First-principles data

Q: What does r²SCAN give for BaMgCO$_3$F$_2$ (P6$_3$/m)?
A: The wavenumber of the lowest-lying optical phonon at the Brillouin zone centre (negative if imaginary) is 73.36 cm^-1, the average high-frequency dielectric constant is 2.594, the isotropically averaged refractive index n(λ → ∞) is 1.611 and the birefringence n$_∥$ − n$_⊥$ relative to the optic axis is -0.093.

Q: What does GGA-PBEsol give for trilithium phosphide (Pm$\bar{3}$n)?
A: The wavenumber of the lowest-lying optical phonon at the Brillouin zone centre (negative if imaginary) is 213.5 cm^-1 and the birefringence n$_∥$ − n$_⊥$ relative to the optic axis is 0.000.

Task: estimate the GGA-PBEsol result for beryllium monoxide (P6$_3$/m).
Answer: wavenumber of the lowest-lying optical phonon at the Brillouin zone centre (negative if imaginary) 238.7 cm^-1, directionally averaged lattice thermal conductivity κ$_L$ at room temperature 85.62 W/(m·K), in-plane (⊥ c) lattice thermal conductivity at room temperature 57.66 W/(m·K), lattice thermal conductivity in the c direction at room temperature 141.5 W/(m·K) and orientation-averaged phonon thermal conductivity at room temperature for isotopically pure material 85.87 W/(m·K)
In the lab, BeO (P63mc) shows a thermal conductivity of 2.2 W/(cm K) (ceramic, 99.5% BeO) and a thermal conductivity of 250 W/(m K) (substrate). In the lab, BeO (bromellite, P63mc) shows a thermal conductivity of 370 W/(m K) (in the basal plane).

Task: estimate the GGA-PBEsol result for strontium metagermanate (Pm$\bar{3}$m) (at 10 GPa).
Answer: wavenumber of the lowest-lying optical phonon at the Brillouin zone centre (negative if imaginary) 188.6 cm^-1, average high-frequency dielectric constant 4.543, isotropically averaged refractive index n(λ → ∞) 2.131 and birefringence n$_∥$ − n$_⊥$ relative to the optic axis 0.000

Task: estimate the SevenNet-0 (machine-learned potential) result for Ir2ZnGa (P4/mmm).
Answer: wavenumber of the lowest-lying optical phonon at the Brillouin zone centre (negative if imaginary) 79.89 cm^-1

Q: What does DFT-LDA give for InBN$_2$ (P$\bar{4}$m2)?
A: The wavenumber of the lowest-lying optical phonon at the Brillouin zone centre (negative if imaginary) is 252.9 cm^-1.

Task: estimate the GGA-PBEsol result for CaMg$_3$As$_2$N$_6$ (P1).
Answer: wavenumber of the lowest-lying optical phonon at the Brillouin zone centre (negative if imaginary) 171.2 cm^-1, average high-frequency dielectric constant 4.937 and isotropically averaged refractive index n(λ → ∞) 2.222

Task: estimate the HSE result for NaAlTe2 (I-42d).
Answer: wavenumber of the lowest-lying optical phonon at the Brillouin zone centre (negative if imaginary) 39.71 cm^-1

Q: What does r²SCAN give for FrCs$_2$Ag$_3$Sb$_2$ (R$\bar{3}$m)?
A: The wavenumber of the lowest-lying optical phonon at the Brillouin zone centre (negative if imaginary) is 24.95 cm^-1.

Q: What does GAM give for CaZrP$_2$ (R$\bar{3}$m)?
A: The wavenumber of the lowest-lying optical phonon at the Brillouin zone centre (negative if imaginary) is 109.4 cm^-1.

Task: estimate the r²SCAN result for Ba$_2$PtSe (R$\bar{3}$m).
Answer: wavenumber of the lowest-lying optical phonon at the Brillouin zone centre (negative if imaginary) 60.96 cm^-1, directionally averaged lattice thermal conductivity κ$_L$ at room temperature 2.664 W/(m·K), in-plane (⊥ c) lattice thermal conductivity at room temperature 2.726 W/(m·K), lattice thermal conductivity in the c direction at room temperature 2.540 W/(m·K) and orientation-averaged phonon thermal conductivity at room temperature for isotopically pure material 2.682 W/(m·K)

Q: What does BEEF-vdW give for PbCdSn$_2$Se$_4$ (P2/m)?
A: The wavenumber of the lowest-lying optical phonon at the Brillouin zone centre (negative if imaginary) is -26.44 cm^-1.

Q: What does PET-OMat-S (machine-learned potential) give for LaAuPdIn (R3m)?
A: The wavenumber of the lowest-lying optical phonon at the Brillouin zone centre (negative if imaginary) is 46.93 cm^-1.

Q: What does rVV10 give for ZrSe$_2$I$_2$ (C2/m)?
A: The wavenumber of the lowest-lying optical phonon at the Brillouin zone centre (negative if imaginary) is 43.10 cm^-1.

Q: What does r²SCAN give for Ti$_2$NiAu (P4mm) (-1.2% (100) biaxial strain)?
A: The wavenumber of the lowest-lying optical phonon at the Brillouin zone centre (negative if imaginary) is 125.9 cm^-1.

Task: estimate the GGA-PBEsol result for RbGaPH (P6$_3$mc) (lattice fixed to that of RbAlPH).
Answer: wavenumber of the lowest-lying optical phonon at the Brillouin zone centre (negative if imaginary) 57.64 cm^-1, average high-frequency dielectric constant 6.631, isotropically averaged refractive index n(λ → ∞) 2.575 and birefringence n$_∥$ − n$_⊥$ relative to the optic axis -0.546